First-principles data

Calculations on N5 Sc4 Y1 (space group I4/mmm) with r2SCAN yield a bulk modulus K of 198 GPa.